First-principles data

crystal; functional; electron barrier from the first layer into the second [eV]; hole barrier from the first layer into the second [eV]; computed first layer's gap [eV]; computed second layer's gap [eV]
In0.5625Al0.4375As0.8125P0.1875/InP on InP(001); HSE06+SOC; -0.218; 0.154; 1.45; 1.38